First-principles data

ordered Mg₀.₆Zn₀.₄Se (I4̄m2), uniaxially strained by +3% along [110]
functional: r²SCAN+D3(BJ)
E(ε) − E(0): 2.480 meV per atom
axial stress under uniaxial loading (tensile positive): 1.138 GPa

MgEu₄C₃P₂(010) (Pnma)
functional: r2SCAN
r2SCAN molecular adsorption energy of NH₃: -1.00 eV

Rb2CaPbCl6 (P21/c)
functional: r²SCAN + spin-orbit coupling
spin splitting of the valence band: 0.00 meV
linear-in-k valence-band spin-splitting parameter: 0.00 eV Å
magnitude of the conduction-band spin splitting: 0.00 meV
spin-splitting strength α in the conduction band: 0.00 eV Å

orpiment (As2S3) (P21/c), electrons
functional: HSE06 + spin-orbit coupling
peak relaxation-time-normalized power factor at 300 K: 13 ×10¹⁰ W/(m K² s)
peak relaxation-time-normalized power factor at 600 K: 24 ×10¹⁰ W/(m K² s)
peak relaxation-time-normalized power factor at 900 K: 32 ×10¹⁰ W/(m K² s)

Zn₃V (Fm3̄m)
functional: HISS
net magnetization: 0.63 μB/atom

non-crystalline O₅₇.₁₄Al₂₈.₅₇Mg₁₄.₂₉, point defect F_O, avg. over sites
functional: HSE06
remark: this method missed its lab check; a learned potential made the glass; only 1 of 6 sites gave a value
vertical defect level above E_v, charge state -1 to 0: 2.61 eV
vertical charge transition level below the CBM, charge -1 to 0: 2.73 eV

Al₂InN₃ (Cmc2₁)
functional: r2SCAN
ρ_calc: 4.92 g/cc
formation energy with respect to competing phases: 8 meV per atom
E_coh: 5.10 eV/atom

MgAg₂GeS₄ (Pc)
functional: HSE06
net magnetization: 0.00 μB/atom

Bi2ScAlO6 (R3)
functional: r²SCAN+D3(BJ)
minimum optical phonon frequency ω_min at the Γ point (imaginary modes negative): 77.20 cm^-1
average ε_∞: 5.576
n_∞ (orientational average): 2.361
birefringence Δn (n_e − n_o): -0.061

sinoite (Si₂N₂O), V_Si–Hᵢ pair
functional: HSE06
remark: the host may rearrange around v_Si–H_i(-1)
total magnetization for charge state q = -1: 0 μ_B

ordered Ga₀.₄Al₀.₆N (Imm2), +6.75% shear, axes [001] and [100]
functional: HSE06+BSE
n at 589 nm including e–h interaction: 2.288

non-crystalline Nb₂O₅–Ga₂O₃–Ta₂O₅ (71 mol% Nb₂O₅, 19 mol% Ga₂O₃, 10 mol% Ta₂O₅)
functional: r²SCAN with HSE06's shift
remark: a learned potential made the glass
computed Tauc band gap: 4.152 eV
refractive index at 633 nm: 2.137

Zn₂Cu₄Ca, (101) surface slab, ~8 Å thick, indexed on the ordered crystal's axes, outermost Cu replaced by Mn
functional: PBEsol
work function φ: 4.16 eV

Ni₃Mg₂O₈(001) (C2/m), outermost layer O, subsurface O and 2 Ni, from the bulk band edges
functional: r²SCAN+U
surface ionisation energy: 7.60 eV

Zn₃Sr₂O₅ (Immm), holes
functional: HSE06 + spin-orbit coupling
thermoelectric power at 300 K and a carrier density of 1e+18 cm⁻³: 633 μV K⁻¹
thermoelectric power at 300 K and a carrier density of 1e+19 cm⁻³: 435 μV K⁻¹
thermoelectric power at 300 K and a carrier density of 1e+20 cm⁻³: 237 μV K⁻¹
thermoelectric power at 300 K and a carrier density of 1e+21 cm⁻³: 60 μV K⁻¹

Cs₃As₂Cl₉ (P3̄m1), holes
functional: HSE06 + spin-orbit coupling
peak relaxation-time-normalized power factor at 300 K: 4.8 ×10¹⁰ W/(m K² s)
peak relaxation-time-normalized power factor at 600 K: 11 ×10¹⁰ W/(m K² s)
peak relaxation-time-normalized power factor at 900 K: 16 ×10¹⁰ W/(m K² s)